First-principles data

Ir2ZnAl (space group P4/mmm) (element: Zn) was studied in PBEsol, harmonic, at constant volume, where its harmonic heat capacity at 298 K by PBEsol equals 91.6 J/(mol K).
AgCa3SbO6 (space group R-3c, #167) (element: Sb) was studied in a learned potential, harmonic, at constant volume, on a structure that the potential relaxed and DFT didn't, where its harmonic heat capacity at 298 K by a learned potential equals 222 J/(mol K).
the cobalt manganese fluoride CoMnF6 (space group R-3, #148) was studied in harmonic phonons (r2SCAN+U, with PBE+U's Born charges), where its ratio of the lowest phonon gap's upper edge to its lower (1 if there is no gap) by r2SCAN+U equals 1.26, its zero-point energy by r2SCAN+U equals 59.0 meV per atom, its vibrational entropy at 298 K by r2SCAN+U equals 170.4 J/(mol K) and its harmonic heat capacity at 298 K by r2SCAN+U equals 160.8 J/(mol K).
intermetallic Ti3Al (space group P63/mmc, #194) was studied in DFT (PBEsol) (remark: doubtful: differences from other cells or methods may come from unequal k-meshes, smearings or other settings), where its heat capacity at constant pressure at 300 K equals 90.60 J/(mol K) and its entropy at 298.15 K equals 99.92 J/(mol K).
the strontium palladium carbide Sr2PdC3 (space group P3m1, #156) was studied in a learned potential, harmonic, at constant volume, on a structure that the potential relaxed and DFT didn't, where its harmonic heat capacity at 298 K by a learned potential equals 101.4 J/(mol K).
L12 CuPt3 was studied in DFT (PBEsol), where its mean linear thermal expansion coefficient at 300 K equals 8.888 10⁻⁶/K, its mean Grüneisen parameter at 300 K equals 2.422, its heat capacity at constant pressure at 300 K equals 100.00 J/(mol K) and its entropy at 298.15 K equals 150.44 J/(mol K).
Within PET-OMat, harmonic, at constant volume, on a structure that the potential relaxed and DFT didn't, PuNb2O6 (space group Pmc21) is found to have a harmonic heat capacity at 298 K by a learned potential of 183.6 J/(mol K).
Within PET-OMAD-S (machine-learned potential), NaCl-type LiH (remark: doubtful) is found to have a mean linear thermal expansion coefficient at 300 K of 11.16 10⁻⁶/K, a mean Grüneisen parameter at 300 K of 0.449, a heat capacity at constant pressure at 300 K of 27.56 J/(mol K) and an entropy at 298.15 K of 18.636 J/(mol K). In experiments on LiH (Fm-3m), the linear thermal expansion coefficient is 35.2 10⁻⁶/K (NaCl type, 293 K, true coefficient, dilatometry), the heat capacity is 27.9 J/(mol K) (298.15 K) and the standard entropy is 20 J/(mol K) (298.15 K).
Within PBEsol, harmonic, intermetallic Sc5Ga13 (space group Cmmm, #65) is found to have a ratio of the lowest phonon gap's upper edge to its lower (1 if there is no gap) by PBEsol of 1.2, a zero-point energy by PBEsol of 29.3 meV per atom and a vibrational entropy at 298 K by PBEsol of 619 J/(mol K).
Within PET-OMAD, anharmonic (SCPH), at 300 K (on a structure that the potential relaxed and DFT didn't), LiCaI3 (space group R3c) (temperature: 300) is found to have a volume at 300 K by SCPH in a learned potential of 35.14 Å³ per atom and a vibrational entropy at 300 K by SCPH in a learned potential of 236.0 J/(mol K).
the potassium arsenide K3As (space group P63/mmc, #194) was studied in PET-OMAD-S (machine-learned potential), where its entropy at 298.15 K equals 196.36 J/(mol K).
Within DFT (PBEsol), ordered Cd0.75Hg0.25S (space group P-4m2, #115) is found to have a lowest optical phonon at the zone centre (negative if imaginary) of 30.28 cm⁻¹, a mean linear thermal expansion coefficient at 300 K of 3.436 10⁻⁶/K, a mean Grüneisen parameter at 300 K of 0.409, a heat capacity at constant pressure at 300 K of 46.50 J/(mol K) and an entropy at 298.15 K of 76.14 J/(mol K).